With SevenNet-0 (machine-learned potential), we obtain for stannite-type Cu2HgSnSe4 a volume of the unit cell (Z = 2) of 408.4 Å³.

With rev-vdW-DF2, we obtain for YGaSe3 (No. 160) a volume of the unit cell (hexagonal axes, Z = 3) of 394.8 Å³.

Calculations on rhombohedral LaWN3 with r2SCAN+D4 yield a volume of the unit cell (hexagonal axes) of 385.8 Å³ and a number of formula units Z of 6.

With r2SCAN+rVV10, we obtain for Ga4PbSb2Te (No. 121) a cell volume V (Z = 2) of 473.3 Å³.

Calculations on BaLaSbSe (No. 216) with r2SCAN yield a volume of the conventional unit cell of 2320 Å³ and a number of atoms in the cell of 64.

With r2SCAN, we obtain for CaMgAg4Zn2 (No. 166) a unit cell volume (hexagonal axes, 24 atoms) of 447.6 Å³ and a volume per atom of 18.65 Å³.

Calculations on ilmenite-type ZnGeO3 with r2SCAN yield a volume of the unit cell (hexagonal axes, Z = 6) of 295.9 Å³.

With GFN1-xTB (tight binding), we obtain for W2Ti2S3Se5 (No. 156) a unit cell volume of 215.8 Å³ and a number of atoms in the cell of 12.